Computed values

Compound; Symmetry; System; Method; Remark; Result; experiment
monoclinic Zr3Pd4As4; Pm; -; r2SCAN + spin-orbit coupling; The undoped crystal's own electrons and holes change the coefficient by 10 μV/K or more up to 10²⁰ per cm³ at 300 K, up to 10²¹ at 600 K and up to 10²¹ at 900 K, and the second set's often at heavier doping and lower temperature too. Those values, of which some even have their sign reversed, hang on the overlap, and on giving electrons and holes the same relaxation time. r2SCAN can close a real gap. HSE06 gives these bands no gap; "undoped conductivity over relaxation time (best conducting, 300 K) 27 ×10¹⁸ per Ω m s; undoped conductivity over relaxation time (best conducting, 600 K) 29 ×10¹⁸ per Ω m s; undoped conductivity over relaxation time (best conducting, 900 K) 31 ×10¹⁸ per Ω m s; undoped conductivity over relaxation time (second, 300 K) 25 ×10¹⁸ per Ω m s; undoped conductivity over relaxation time (second, 600 K) 27 ×10¹⁸ per Ω m s; undoped conductivity over relaxation time (second, 900 K) 30 ×10¹⁸ per Ω m s"; -
triclinic CsSnGaF6; P1; -; PET-MAD-S 1.6+D3(BJ) (machine-learned potential); doubtful: this method may have relaxed the cell to another structure than the given one; lowest optical phonon at the zone centre (negative if imaginary) 35.15 cm⁻¹; -
BaSrZnAl; R3m; La substituting for Sr, 1 in 7; HSE06; -; substitution energy 0.0 eV; -
rhombohedral KTlC2O6; R-3; -; HSE06; doubtful; hole mass (harmonic mean over directions) 3.020 m_e; -
Y5N; R-3m; -; r²SCAN; -; "nearest neighbours (Y–N) 2.44 Å; nearest neighbours (Y–Y) 3.34 Å"; -
trigonal CdGa2SiO6; P-3m1; -; r2SCAN+D3(BJ); doubtful; lattice constant c 14.42 Å; -
orthorhombic ordered Rb0.5Li0.5Br0.5Cl0.5; Cmcm; -; r²SCAN; -; r2SCAN gap without the coupling 5.46 eV; -
triclinic SeS; P1; (010) plane strained biaxially by +1.5%; HSE06+BSE; -; "binding energy of the lowest direct exciton 0.470 eV; energy of the lowest bright exciton 2.353 eV"; -
tetragonal Cs2Rb2OI2; I4/mmm; -; r2SCAN+rVV10 shifted to the HSE06 gap; -; "theoretical onset above band gap 0.76 eV; onset of direct absorption at 10 per μm 4.39 eV; direct absorption at 589 nm 0.00 per μm; efficiency of an ideal solar cell 0.5 μm thick by direct absorption 7.0 %"; -
Ta2O5 (100)/BaSiN2 (010) interface; -; -; r2SCAN+rVV10; -; "work of separation 0.64 J/m²; shortest distance across 2.97 Å; interface dipole 2.26 eV"; -
CaCr2Al20; Fd-3m; (111) surface, ending in Ca over 3 Al; r²SCAN; -; work function 3.8 eV; -
Ga2Al4As3Sb3; P3m1; -; HSE06; -; "onset of strong absorption (10 per μm) 2.490 eV; reflectance at 589 nm 32.36 %; refractive index at 589 nm 3.622; extinction coefficient at 589 nm 0.241; refractive index at 193 nm 1.308; extinction coefficient at 193 nm 2.717"; -
monoclinic NbW4; C2/m; -; r2SCAN+rVV10; -; theoretical band gap 0.0 eV; -
cubic CaAgZn4; F-43m; -; r²SCAN; -; states at the Fermi level 0.43 per eV per atom; -
D022 VAl3; -; cobalt dopant on a vanadium site, substituted fraction x = 1/9; HSE06; -; substitution energy 1.7 eV; -
Sb2OSe2; Cmc21; -; r²SCAN; -; "field gradient Vzz (O) -9.91 ×10²¹ V/m²; field gradient's asymmetry (O) 0.26; quadrupole coupling size (O) 6.13 MHz; highest NQR line (O) 1.81 MHz"; -
hexagonal ScAg3Zn2; P63/mmc; -; r²SCAN; -; "states at the Fermi level per eV per atom of its element (Sc 3d) 1.26; states at the Fermi level per eV per atom of its element (Ag 4d) 0.054; states at the Fermi level per eV per atom of its element (Zn 3d) 0.008"; -
tetragonal K4Ni3F10; I4/mmm; -; r2SCAN+U; -; "energy above hull 0.0 meV/atom; density 3.70 g/cm³"; -
cubic KrF2; Fm-3m; -; rVV10; -; formation energy 0.4 eV/atom; KrF2 (solid): formation enthalpy 20 kJ/mol (298 K)
triclinic Li4MnNbW2O12; P1; -; r2SCAN+U shifted to the HSE06 gap; -; "theoretical onset above band gap 0.69 eV; onset of direct absorption at 10 per μm 3.79 eV; direct absorption at 589 nm 0.00 per μm; efficiency of an ideal solar cell 0.5 μm thick by direct absorption 10.6 %"; -
orthorhombic Y4GaSbN; Cmcm; -; r²SCAN; -; "plasma frequency 1.91 eV; rms Fermi velocity 2.43 ×10⁵ m/s; resistivity times mean free path 35.3 ×10⁻¹⁶ Ω m²; lowest plasma frequency 1.73 eV; highest plasma frequency 2.05 eV; resistivity times mean free path along best axis 30.1 ×10⁻¹⁶ Ω m²"; -
monoclinic NaGd2WO6; C2/m; -; r2SCAN+U; -; "hole mass (at 4° from a) 13 m_e; hole mass (along b) 14 m_e"; -
Sn3Bi4; P-43m; -; r2SCAN+rVV10; -; nearest neighbours (Sn–Bi) 2.93 Å; -
orthorhombic BiCr2WO8; Cmmm; -; r2SCAN+U; -; "plasma frequency 1.94 eV; rms Fermi velocity 4.29 ×10⁵ m/s; resistivity times mean free path 60.7 ×10⁻¹⁶ Ω m²; lowest plasma frequency 0.40 eV; highest plasma frequency 2.37 eV; resistivity times mean free path along best axis 40.0 ×10⁻¹⁶ Ω m²"; -